Computed values

## Ge2Sb2Se5 [P-3m1]
rev-vdW-DF2 results
total magnetic moment per formula unit: 0.00 μB

## Li₄RhIn [#11]
r²SCAN results
total magnetic moment per formula unit: 0.00 μB

## PtBeSi [#62]
r²SCAN results
total magnetic moment per formula unit: 0.00 μB

## MgMnScO4 [R3m]
r²SCAN results
remark: the magnetic order is undecided
total magnetic moment per formula unit: 0.00 μB

## C10H24Cu2N4O8 [P-1]
rVV10 results
remark: not the ground state
total magnetic moment per formula unit: 2.00 μB

## lead molybdenum oxide (PbMoO₄) [#141]
r²SCAN results
total magnetic moment per formula unit: 0.00 μB

## Sc₂CN [#166]
r²SCAN results
remark: the magnetic order is undecided
total magnetic moment per formula unit: 0.33 μB

## K2FeSi2O6 [C2221]
r²SCAN results
remark: another spin order may be lower
total magnetic moment per formula unit: 4.00 μB

## Cd₃CuO₄ [#12]
GGA-PBE results
remark: other calculations of this phase find no net moment
total magnetic moment per formula unit: 1.02 μB

## VCo₅Al₂ [#166]
HSE results
remark: doubtful: the run may have ended in a false, metastable or unconverged electronic or spin state; another spin order may be lower
total magnetic moment per formula unit: 2.20 μB

## LiGdAg₃Ir₃(SO₄)₈ [#5]
r²SCAN results
remark: the magnetic order is undecided
total magnetic moment per formula unit: 7.00 μB

## Pb₂MnO₃ [#164]
r²SCAN results
remark: another spin order may be lower
total magnetic moment per formula unit: 4.02 μB